First-principles data

| Formula | Symmetry | Theory | Root-mean-square displacement of Ti along one axis at 298 K [Å] | Root-mean-square displacement of Ga along one axis at 298 K [Å] | Root-mean-square displacement of C along one axis at 298 K [Å] |
|---|---|---|---|---|---|
| Ti4GaC2 | Cmcm | r²SCAN | 0.059 | 0.068 | 0.063 |